DFT results

r2SCAN+rVV10 predicts that orthorhombic molybdenum trioxide (absolute temperature 300 K) has a cubic force at classical thermal amplitudes (% of harmonic) of 14, a four-phonon percentage of the total scattering rate of heat-carrying phonons of 11 and an off-diagonal contribution to lattice thermal conductivity in percent of 4. r2SCAN meta-GGA predicts that half-Heusler FeTaSb in F-43m (absolute temperature 300 K) has a cubic force at classical thermal amplitudes (% of harmonic) of 10, a four-phonon percentage of the total scattering rate of heat-carrying phonons of 3 and an off-diagonal contribution to lattice thermal conductivity in percent of 0.00. r2SCAN meta-GGA predicts that the niobium boride Nb₃B₂ in P4/mbm (absolute temperature 600 K) has a cubic force at classical thermal amplitudes (% of harmonic) of 13, a four-phonon percentage of the total scattering rate of heat-carrying phonons of 15 and an off-diagonal contribution to lattice thermal conductivity in percent of 0.00. r2SCAN+U gives SrCrSi4O10 in P4/ncc (at 300 K) a cubic force at classical thermal amplitudes (% of harmonic) of 14. r2SCAN meta-GGA gives MgAg₂SiS₄ in I-4 (absolute temperature 300 K) a cubic force at classical thermal amplitudes (% of harmonic) of 21, a four-phonon percentage of the total scattering rate of heat-carrying phonons of 34 and an off-diagonal contribution to lattice thermal conductivity in percent of 24. r2SCAN meta-GGA predicts that BaMg2S3 in Immm (at 300 K) has a cubic force at classical thermal amplitudes (% of harmonic) of 19, a four-phonon percentage of the total scattering rate of heat-carrying phonons of 10 and an off-diagonal contribution to lattice thermal conductivity in percent of 7. r2SCAN meta-GGA gives AlCuTeSe in Cc (absolute temperature 600 K) a cubic force at classical thermal amplitudes (% of harmonic) of 28, a four-phonon percentage of the total scattering rate of heat-carrying phonons of 22 and an off-diagonal contribution to lattice thermal conductivity in percent of 5. r2SCAN+rVV10 gives ordered Ga₀.₂Al₀.₈Sb in Imm2 (absolute temperature 300 K) a cubic force at classical thermal amplitudes (% of harmonic) of 17, a four-phonon percentage of the total scattering rate of heat-carrying phonons of 16 and an off-diagonal contribution to lattice thermal conductivity in percent of 0.00. r2SCAN meta-GGA predicts that FeSi-type osmium monosilicide in P2₁3 (absolute temperature 300 K) has a cubic force at classical thermal amplitudes (% of harmonic) of 12, a four-phonon percentage of the total scattering rate of heat-carrying phonons of 5 and an off-diagonal contribution to lattice thermal conductivity in percent of 0.00. r2SCAN+rVV10 gives SiAsS in P-1 (absolute temperature 600 K) a cubic force at classical thermal amplitudes (% of harmonic) of 21, a four-phonon percentage of the total scattering rate of heat-carrying phonons of 19 and an off-diagonal contribution to lattice thermal conductivity in percent of 2. r2SCAN meta-GGA gives dithorium oxide phosphate in Cmce (absolute temperature 300 K) a cubic force at classical thermal amplitudes (% of harmonic) of 13. r2SCAN meta-GGA gives erbium niobate in C2/c (absolute temperature 600 K) a cubic force at classical thermal amplitudes (% of harmonic) of 20, a four-phonon percentage of the total scattering rate of heat-carrying phonons of 13 and an off-diagonal contribution to lattice thermal conductivity in percent of 22. r2SCAN meta-GGA gives weberite-type Na₂Te₂O₇ (absolute temperature 300 K) a cubic force at classical thermal amplitudes (% of harmonic) of 14, a four-phonon percentage of the total scattering rate of heat-carrying phonons of 17 and an off-diagonal contribution to lattice thermal conductivity in percent of 19. r2SCAN+U gives SrZnNiP₂O₈ in P-1 (absolute temperature 600 K) a cubic force at classical thermal amplitudes (% of harmonic) of 20, a four-phonon percentage of the total scattering rate of heat-carrying phonons of 19 and an off-diagonal contribution to lattice thermal conductivity in percent of 33. r2SCAN meta-GGA gives Ga₆Ba₄O₁₂S in I-43m (absolute temperature 300 K) a cubic force at classical thermal amplitudes (% of harmonic) of 17, a four-phonon percentage of the total scattering rate of heat-carrying phonons of 18 and an off-diagonal contribution to lattice thermal conductivity in percent of 34. r2SCAN meta-GGA gives hafnium tetrafluoride in C2/c (absolute temperature 300 K) a cubic force at classical thermal amplitudes (% of harmonic) of 14, a four-phonon percentage of the total scattering rate of heat-carrying phonons of 9 and an off-diagonal contribution to lattice thermal conductivity in percent of 27.